Simulation summary

| Compound | Space group | measured | Theory | Result |
|---|---|---|---|---|
| antimony(III) selenide | R-3c | Sb2Se3 (Pnma): electronic permittivity 13.7 (along a, 300 K, infrared reflectance); Sb2Se3 (amorphous): refractive index 3.285 (at 1550 nm, ellipsometry) | r2SCAN+rVV10 shifted to the HSE06 gap | RI (long-wavelength limit) 4.43; high-frequency relative permittivity 19.6; index of refraction n for 589 nm light 5.21; birefringence in the long-wavelength limit 0.194; optical birefringence at 589 nm 0.248; direct absorption edge (α = 1 μm⁻¹) 0.65 eV |
| CrTiO3 | P1 | - | r2SCAN+U shifted to the HSE06 gap | RI (long-wavelength limit) 2.48; high-frequency relative permittivity 6.16; index of refraction n for 589 nm light 3.13; birefringence in the long-wavelength limit 0.141; optical birefringence at 589 nm 0.623; direct absorption edge (α = 1 μm⁻¹) 2.15 eV |
| Sr6YFe(BO3)6 | R-3 | - | r2SCAN+U shifted to the HSE06 gap | RI (long-wavelength limit) 1.75; high-frequency relative permittivity 3.06; index of refraction n for 589 nm light 1.77; birefringence in the long-wavelength limit 0.016; optical birefringence at 589 nm 0.017; Abbe number (νd) 41 |
| Cu2CdGeTe2Se2 | C2 | - | r2SCAN+rVV10 shifted to the HSE06 gap | RI (long-wavelength limit) 3.33; high-frequency relative permittivity 11.1; index of refraction n for 589 nm light 3.36; birefringence in the long-wavelength limit 0.228; optical birefringence at 589 nm 0.581; direct absorption edge (α = 1 μm⁻¹) 0.85 eV |